First-principles data

We ran hybrid DFT (HSE06) on La$_{3}$AgSiS$_{7}$ [P6$_{3}$, #173] and found that its unit cell volume is 550.8 Å³, its number of atoms in the cell is 24 and its volume per atom is 22.95 Å³.